DFT results

ordered SrAu₂In₁.₅Ga₀.₅ [P4̄m2, #115] by r2SCAN => cell volume V 242.5 Å³, number of atoms in the cell 10, volume per atom 24.25 Å³
Co1 Ge2 Rh1 [P2₁/c, #14] by r2SCAN => cell volume (16 atoms) 226.4 Å³
Ca1 Rb2 Se4 Th1 [P2/m, #10] by r²SCAN+rVV10 => unit cell volume 255.9 Å³, number of atoms in the cell 8
Pb1 Se1 [R3̄m, #166] by PET-OMAD-S (machine-learned potential) => volume of the conventional unit cell (hexagonal axes, 6 atoms) 170.6 Å³, volume per atom 28.44 Å³
Al4 Pt1 Rh2 Ru1 [P4/mmm, #123] by r2SCAN => volume of the unit cell 107.2 Å³, number of atoms in the cell 8, volume per atom 13.40 Å³
As2 Co1 Ni1 Si2 [R3m, #160] by MACE-MPA-0 (machine-learned potential) => unit cell volume (hexagonal axes, 18 atoms) 266.9 Å³
Ag2 S4 Si1 Zn1 [I4̄2m, #121] by r2SCAN => volume of the unit cell (Z = 2) 332.2 Å³
ordered Mg₀.₅Zn₀.₅Se [P4̄m2, #115] by WC => unit cell volume (4 atoms) 96.81 Å³
Ge2 N2 S1 [I4/mmm, #139] by AM05 => cell volume V (10 atoms) 157.6 Å³
Y8Zn2In [C2/m] by r2SCAN => unit cell volume 614.6 Å³, number of formula units Z 2, volume per atom 27.94 Å³
AuCuFe2O4 [P-6m2] by SevenNet-l3i5 (machine-learned potential) => volume of the conventional unit cell (8 atoms) 98.50 Å³
Be2 N3 O2 Sc3 [Cmc2₁, #36] by r2SCAN => cell volume 392.8 Å³, number of formula units Z 4
Pb4 S4 Te1 Zn1 [Imm2, #44] by HSE06 => unit-cell volume 675.1 Å³, number of atoms in the cell 20
Ni3 Rb1 S4 Tl1 [R3m, #160] by r²SCAN+rVV10 => cell volume V (hexagonal axes) 599.9 Å³, number of formula units Z 3, volume per atom 22.22 Å³
KAgSe [P4/nmm] by HSEsol => unit cell volume 151.4 Å³, number of formula units Z 2
O5 Ta2 [Cmmm, #65] by PBEsol => cell volume (Z = 2) 193.2 Å³
Nb1 O16 Tl2 V5 [P2₁/m, #11] by r2SCAN => unit-cell volume 700.8 Å³, number of formula units Z 2
Al5 Ni1 Ti2 [P2, #3] by PET-OMat-S (machine-learned potential) => cell volume V (Z = 1) 123.5 Å³, volume per atom 15.44 Å³
Mo3 W1 [Immm, #71] by r²SCAN+SOC => unit-cell volume 125.7 Å³, number of formula units Z 2
La1 O1 Sn1 [P4/nmm, #129] by r²SCAN+rVV10 => volume of the unit cell 138.7 Å³, number of atoms in the cell 6, volume per atom 23.11 Å³
Al1 As4 Ga5 Sb2 [P1, #1] by r2SCAN => conventional cell volume 296.4 Å³, number of formula units Z 1
Br1 O1 Y1 [P4/nmm, #129] by r²SCAN+D4 => unit cell volume (6 atoms) 122.9 Å³, volume per atom 20.48 Å³
Pb1 Se2 Zn1 [P6̄m2, #187] by rev-vdW-DF2 => cell volume V 249.8 Å³, number of formula units Z 2, volume per atom 31.23 Å³
RaPH [R3m] by PET-MAD-S 1.6 (machine-learned potential) => volume of the unit cell (hexagonal axes) 236.7 Å³, number of atoms in the cell 9
Hf1 Sn2 [Cmcm, #63] by optPBE-vdW => cell volume 280.7 Å³, number of formula units Z 4, volume per atom 23.39 Å³
Ba2 Pa1 S6 Tm1 [P2₁/c, #14] by r²SCAN+rVV10 => unit cell volume (Z = 2) 542.2 Å³
Ga3AlN3Sb [Amm2] by HSE06 => unit cell volume 234.1 Å³, number of atoms in the cell 16
Mn3 Rb2 Te4 [Ibam, #72] by r2SCAN => volume of the conventional unit cell 1223 Å³, number of atoms in the cell 36, volume per atom 33.96 Å³
cubic GeSe by MS2 => volume of the unit cell 172.9 Å³, number of formula units Z 4
WC-type NbN by r2SCAN => cell volume V 21.72 Å³, number of atoms in the cell 2
N4 Nb1 Zr3 [Pm3̄m, #221] by SevenNet-0 (machine-learned potential) => unit cell volume 96.51 Å³, number of atoms in the cell 8
Pb1 Sn7 [P4̄3m, #215] by SG4 => cell volume (Z = 1) 284.7 Å³, volume per atom 35.58 Å³